Formula	Space group	Method	Result
trigonal CrN2Ti	#156	PBE	unit-cell volume 45.99 Å³; number of atoms in the cell 4; volume per atom 11.50 Å³
orthorhombic Ga2In3Sb3Te3	#25	PET-OMat-S (machine-learned potential)	volume of the unit cell 391.9 Å³; number of atoms in the cell 11; volume per atom 35.63 Å³
wurtzite-derived cadmium germanium nitride	-	r²SCAN+D4	conventional cell volume 208.0 Å³; number of atoms in the cell 16
monoclinic Ba2O5Sb2	#14	CHGNet 0.3.0 (machine-learned potential)	unit cell volume 346.7 Å³; number of atoms in the cell 18; volume per atom 19.26 Å³
BaSrGa4Te8	C222	MACE-MPA-0 (machine-learned potential)	unit cell volume 996.8 Å³; number of formula units Z 2
rocksalt zinc oxide	-	PBEsol+D4	unit cell volume (Z = 4) 76.50 Å³
MgCuSn2Sb4	I-4	PET-OMAD-S (machine-learned potential)	unit cell volume 1510 Å³; number of atoms in the cell 48
orthorhombic Li2Lu3NaRh3Sb3	#44	SevenNet-0 (machine-learned potential)	unit-cell volume (24 atoms) 441.2 Å³
tetragonal AuTh2	#140	r²SCAN+rVV10	unit-cell volume 330.0 Å³; number of formula units Z 4
cubic Cs2Mg2O12W3	#198	r2SCAN	unit-cell volume 1300 Å³; number of formula units Z 4
tetragonal Co4Ge2LaSc3Si2	#107	r2SCAN	conventional cell volume 407.4 Å³; number of formula units Z 2
hexagonal AlInO3	#194	SevenNet-0 (machine-learned potential)	cell volume V (10 atoms) 112.6 Å³
fcc scandium	-	PET-MAD-S 1.6 (machine-learned potential)	volume of the unit cell 101.5 Å³; number of atoms in the cell 4; volume per atom 25.38 Å³
VO(OH)2	C2/c	r²SCAN+U+rVV10	unit cell volume (24 atoms) 200.2 Å³
W4B2P3	Pmm2	PBE	volume of the unit cell (9 atoms) 114.7 Å³; volume per atom 12.74 Å³
hexagonal GaOsZr	#189	PBE	unit cell volume 155.2 Å³; number of formula units Z 3